DFT results

GdPtP, (11-20) slab, approximately 10 Å thick, with Y on the outermost Gd sites / hybrid DFT (HSE06) / mean density of states in a window of roughly ±0.2 eV centred on E_F 0.211 states/eV per atom / spin polarisation of the electronic states near the Fermi level 5.47 % / maximum local spin moment 7.112 μ_B
M-type HoTaO4, zirconium substitutional on holmium / hybrid DFT (HSE06) (remark: 4f levels left out) / trap level E_t − E_v (+/0) 5.04 eV / trap depth E_c − E_t (+/0) 0.68 eV / trap level E_t − E_v (0/-) 5.36 eV / trap depth E_c − E_t (0/-) 0.36 eV
ScNiRhIr (space group Pmmm) / DFT (r2SCAN) / reflectance dip wavelength 600 nm / dip reflectivity R_dip 55 %
ScAlCO (space group R-3m), n-type carriers / r2SCAN+SOC (remark: The undoped crystal's own electrons and holes change the coefficient by 10 μV/K or more up to 10¹⁸ per cm³ at 600 K and up to 10¹⁹ at 900 K, and the second set's often at heavier doping and lower temperature too. Those values hang on the gap, and on giving electrons and holes the same relaxation time. r2SCAN usually makes a gap too narrow. HSE06 gives these bands a gap of 1.18 eV) / (PF/τ)_max (300 K) 16 ×10¹⁰ W/(m K² s) / (PF/τ)_max (600 K) 38 ×10¹⁰ W/(m K² s) / (PF/τ)_max (900 K) 54 ×10¹⁰ W/(m K² s)
CaYS2 (space group P63/mmc) / DFT (r2SCAN) / absorption cross section per particle volume (C_abs/V) for a small sphere immersed in water, 400 to 700 nm 19 μm²/μm³ / absorption cross section per particle volume (C_abs/V) for a small sphere immersed in water, 700 to 1350 nm 29 μm²/μm³
monoclinic InTaO4, native indium interstitial / hybrid DFT (HSE06) / trap level E_t − E_v (3+/+) 3.83 eV / trap depth E_c − E_t (3+/+) 1.47 eV
CaIn2 (space group P63/mmc) / LAK / calculated band gap 0.00 eV
La3SnO (space group P-1) / r2SCAN+rVV10 / stiffness coefficient c45 5.5 GPa / stiffness coefficient c46 3.6 GPa / stiffness coefficient c56 -6.8 GPa
Dy2Fe3Ni (space group R-3m), wavelength: 633, thickness: 10 / DFT (r2SCAN) / CIELAB b* 4 / C* (CIE L*C*h) 5 / solar absorptance of a flat surface 40 % / visible light transmittance of a film 10 nm thick 24 % / photon-energy span of the hyperbolic band 0.00 eV / absolute reflectance anisotropy between polarizations at 633 nm 7 points
AlRuO4 (space group I41md) / hybrid DFT (HSE06) / magnetic moment 0.00 Bohr magnetons per atom
Ca3SbI3 (space group I4132) / r2SCAN+rVV10 / calculated band gap 1.90 eV
Er4Sb3 (space group I-43d) / r2SCAN+rVV10 / 450 nm reflectance 38 % / 550 nm reflectance 33 % / 633 nm reflectance 41 % / 650 nm reflectance 41 %